Compound & Symmetry & Theory & Remark & net magnetization [Bohr magnetons per atom] & experiment \\
\hline
FeKCl4 & C2 & r²SCAN+U+rVV10 & - & 0.0 & - \\
BaTm2NiO5 & Immm & DFT-PBE & 4f moments left out & 0.0 & - \\
Os4EuB4 & P42/n & DFT-PBE & - & 0.0 & - \\
CrI3 & C2/m & r²SCAN+rVV10 & the magnetic order is undecided & 0.8 & CrI3 (BiI3 type, R-3): saturation moment per atom = 0.775 μB \\
MoMnMg2O6 & R3 & r²SCAN+U+rVV10 & - & 0.0 & - \\
HgCuPd2 & I4/mmm & DFT-r2SCAN & - & 0.0 & - \\
Zn9Ni7 & P4/mmm & DFT-r2SCAN & - & 0.0 & - \\
ZrNBr & P4/mmm & r²SCAN+rVV10 & - & 0.0 & - \\